Calculated properties

Calculations on KV<sub>2</sub>SbO<sub>8</sub> (C2/m) with r2SCAN meta-GGA yield a CBM effective mass of 2.70 m₀. Calculations on TaAl<sub>5</sub> (P4/nmm) with vdW-DF-cx yield a formation energy from the elements of -0.17 eV per atom. Calculations on Ir(111) on HfGeO4(001) (scheelite structure) with r2SCAN+rVV10 (remark: this method failed a lab check: a work of adhesion's change between two substrates) yield a work of separation of 1.45 J m-2, a work of adhesion W<sub>ad</sub> (at most 2γ_metal) of 1.45 J m-2 and a wetting angle of 120 degrees. Calculations on CaAcAsTe (R3m) with r2SCAN+rVV10 yield a CBM effective mass of 0.36 m₀. Calculations on FeNiB2 (Amm2) with r2SCAN meta-GGA yield a product of resistivity and electron mean free path along the least favourable axis of 24.7 ×10⁻¹⁶ Ω m². With r2SCAN meta-GGA, we obtain for Ba<sub>2</sub>Cu<sub>2</sub>HfSe<sub>5</sub> (C2/m) an electronic band gap at the r2SCAN level without SOC of 0.23 eV. With HSE06 hybrid DFT, we obtain for a S<sub>F</sub> center in SrCF (C2/m) an ε(3+/+) − E<sub>v</sub> of 0.69 eV, an E<sub>c</sub> − ε(3+/+) of 4.33 eV, an ε(+/-) − E<sub>v</sub> of 2.90 eV and an E<sub>c</sub> − ε(+/-) of 2.12 eV. Calculations on AgTaS<sub>3</sub> (Cmcm) with HSE06 + spin-orbit coupling yield an undoped Seebeck coefficient α at 300 K (scattering rate ∝ DOS) of -46 μV/K, an undoped Seebeck coefficient α at 600 K (scattering rate ∝ DOS) of 6 μV/K and an undoped Seebeck coefficient α at 900 K (scattering rate ∝ DOS) of 27 μV/K.